Crystal  Symmetry  Case  Functional  Result
Sn3SrS4  Pm  -  r2SCAN with independent particles and HSE06's gap  polarization anisotropy of the absorption onset 0.41 eV; electronic contribution to the relative permittivity at the independent-particle level 10.52
Ga3CuP2Se2  P-4m2  -  r2SCAN with independent particles and HSE06's gap  polarization anisotropy of the absorption onset 0.30 eV; electronic contribution to the relative permittivity at the independent-particle level 8.31; photovoltaic efficiency limit for an absorber thickness of 500 nm 26.2 %; linear absorption coefficient at a wavelength of 589 nm 3.05 per μm
W15Te6Se10S14  P-6  gap: HSE06, wavelength: 589, thickness: 500  r2SCAN+rVV10 with independent particles and HSE06's gap  polarization anisotropy of the absorption onset 1.34 eV; linear absorption coefficient at a wavelength of 589 nm 3.89 per μm; photovoltaic efficiency limit for an absorber thickness of 500 nm 26.3 %; electronic contribution to the relative permittivity at the independent-particle level 11.97